Formula	Space group	Case	Method	Maximum distance from Pt to its first-shell neighbors [Å]	Volume change [%]
Pt₃Se₄Te₂	No. 8	at 1.5 GPa	r2SCAN+D3(BJ)	2.640	-3.055